Within r²SCAN, Li2SnF4 [C2/m] is found to have a unit-cell volume of 173.5 Å³ and a number of formula units Z of 2.
Within r²SCAN+U, Rb₄CuCd₃F₁₂ [I4/mmm, no. 139] is found to have a unit-cell volume (40 atoms) of 653.2 Å³ and a volume per atom of 16.33 Å³.
Si₈Ge₇C [F4̄3m, no. 216] was studied in MACE-MPA-0 (machine-learned potential), where its unit-cell volume (64 atoms) equals 1298 Å³.
Within r²SCAN, LiTaS₃ [Cmcm, no. 63] is found to have a unit-cell volume (20 atoms) of 344.0 Å³.
Within SOGGA, W₃Co₂Al₃ [P6̄2m, no. 189] is found to have a unit-cell volume of 112.3 Å³ and a number of atoms in the cell of 8.
Within r²SCAN, Ti₃Nb₃Ge₂Si [P6̄2m, no. 189] is found to have a unit-cell volume of 146.1 Å³, a number of atoms in the cell of 9 and a volume per atom of 16.23 Å³.
Ni4Co8Pd3Pt [P3m1] was studied in PET-OMat-S (machine-learned potential), where its unit-cell volume (Z = 1) equals 194.8 Å³ and its volume per atom equals 12.18 Å³.
Li₅Tm₃Mg₂N₆ [P3̄m1, no. 164] was studied in r²SCAN, where its unit-cell volume (16 atoms) equals 173.4 Å³ and its volume per atom equals 10.84 Å³.
Within r²SCAN, A15 V₃Ge [Pm3̄n, no. 223] is found to have a unit-cell volume of 106.2 Å³, a number of atoms in the cell of 8 and a volume per atom of 13.27 Å³.
Within r²SCAN+U, Na₂Ni(AsO₄)(CO₃) [P2₁/m, no. 11] is found to have a unit-cell volume of 305.5 Å³ and a number of atoms in the cell of 24.
MnCoB₂ [Pmc2₁, no. 26] was studied in r²SCAN, where its unit-cell volume equals 64.16 Å³ and its number of atoms in the cell equals 8.
TiCu6Al [Pmm2] was studied in r²SCAN-L, where its unit-cell volume equals 100.2 Å³ and its number of formula units Z equals 1.